FrCoAmS3 (Cmcm) by r2SCAN+rVV10 -> calculated band gap 0.00 eV